First-principles data

At the r2SCAN+rVV10 level, Ba2Bi2O2Te3 (space group C2/m) (at 300 K) shows a lattice thermal conductivity along the a axis within a single 100 nm grain of 0.69 W m⁻¹ K⁻¹, a single-grain lattice thermal conductivity κ_l (b axis, 100 nm grain) of 2.1 W m⁻¹ K⁻¹ and a lattice thermal conductivity along the c axis within a single 100 nm grain of 0.85 W m⁻¹ K⁻¹.
According to r2SCAN meta-GGA, Y2Cu2O2TeSe (space group P4mm) has an energy above the ground-state hull of 67 meV per atom, an E_coh of 5.41 eV atom⁻¹, a crystallographic density D_x of 6.46 g/cm3 and a spin-orbit-corrected formation energy per atom of -2.095 eV atom⁻¹.
According to HSE06 hybrid DFT, Mg3ZrPt2 (space group Pmc21) has a DOS near E_F (about ±0.4 eV) of 0.413 states/eV per atom.
According to r2SCAN meta-GGA, ordered NaMg0.5Cd0.5F3 (space group R3) has a formation energy from the elements of -3.08 eV atom⁻¹.
At the r2SCAN+rVV10 shifted to the HSE06 gap level, LaInSe2 (space group R-3m) shows a theoretical absorption threshold measured from the band-gap energy of 0.76 eV, a direct absorption edge (α = 10 μm⁻¹) of 2.84 eV, an absorption coefficient at 589 nm from direct transitions of 0.00 per μm and a η_max of an ideal 0.5 μm thick solar cell (direct transitions only) of 10.9 %.
At the r2SCAN+U level, SrW4O12 (space group Im-3m) shows an ε_2^inter(0.5 eV) of 6.1, an ε_2^inter(0.75 eV) of 1.5, an ε_2^inter(1 eV) of 0.54, an ε_2^inter(1.25 eV) of 0.23, an ε_2^inter(1.5 eV) of 0.11 and an ε_2^inter(2 eV) of 0.04.
At the r2SCAN+rVV10 level, Ba2Cd3Bi4 (space group Cmce) shows a DOS at the Fermi level (SOC included) of 0.30 per eV per atom.
According to r2SCAN meta-GGA, Pb3Zn3V2PoO14 (space group P321) has a V_zz(Pb) of -32.5 ×10²¹ V/m², a η of the EFG at Pb of 0.55, a V_zz(Zn) of -4.77 ×10²¹ V/m², a η of the EFG at Zn of 0.72, a magnitude of the Zn quadrupole coupling constant of 14.1 MHz and a highest-frequency Zn NQR line of 3.90 MHz.